Calculations on Pb4SSe2Te in R3m, #160 with r2SCANh yield a volume of the conventional unit cell (hexagonal axes) of 716.8 Å³, a number of formula units Z of 3 and a volume per atom of 29.87 Å³.
With PBEsol, we obtain for Na3AlCSe in Ima2, #46 a volume of the conventional unit cell of 478.7 Å³ and a number of formula units Z of 4.
Calculations on MoSiC2 in P63mc with PBEsol yield a volume of the conventional unit cell of 91.94 Å³ and a number of formula units Z of 2.
Calculations on BaPtAuSb2 in P21/m with r2SCAN+rVV10 yield a volume of the conventional unit cell (Z = 2) of 252.5 Å³.
Calculations on AgCu2Sn4 in R-3m with PBEsol yield a volume of the conventional unit cell (hexagonal axes) of 437.3 Å³, a number of atoms in the cell of 21 and a volume per atom of 20.82 Å³.
With GFN1-xTB (tight binding), we obtain for Ga3AlN4 in Pm, #6 a volume of the conventional unit cell of 102.4 Å³ and a number of formula units Z of 1.
With r2SCAN+U, we obtain for NaAg2CuF6 in P21/c a volume of the conventional unit cell of 255.8 Å³ and a number of formula units Z of 2.
With SevenNet-0+D3(BJ) (machine-learned potential), we obtain for stishovite (SiO2) a volume of the conventional unit cell (6 atoms) of 47.46 Å³.
Calculations on Mg4Pt2GaSi in P-6m2, #187 with HISS yield a volume of the conventional unit cell of 137.2 Å³ and a number of atoms in the cell of 8.
Calculations on Sr2TiHfO6 in P4/mmm, #123 with PBE yield a volume of the conventional unit cell of 132.3 Å³ and a number of formula units Z of 1.
With PET-OMat-S (machine-learned potential), we obtain for In5GaAl2P6Sb2 in Fmm2, #42 a volume of the conventional unit cell of 1685 Å³ and a number of formula units Z of 4.
With PET-MAD-S 1.6+D3(BJ) (machine-learned potential), we obtain for GaVO4 in C2/m a volume of the conventional unit cell of 270.3 Å³ and a number of atoms in the cell of 24.
Calculations on PbBiO2I in Cmcm, #63 with rev-vdW-DF2 yield a volume of the conventional unit cell of 453.6 Å³ and a number of atoms in the cell of 20.
Calculations on C15 ScAl2 in Fd-3m, #227 with MACE-MPA-0 (machine-learned potential) yield a volume of the conventional unit cell (Z = 8) of 438.8 Å³ and a volume per atom of 18.29 Å³.
Calculations on CaTaN2 in P63/mmc, #194 with r2SCAN yield a volume of the conventional unit cell (8 atoms) of 95.76 Å³.
Calculations on EuAu2Sn in Fm-3m, #225 with MACE-MPA-0 (machine-learned potential) yield a volume of the conventional unit cell of 373.5 Å³ and a number of formula units Z of 4.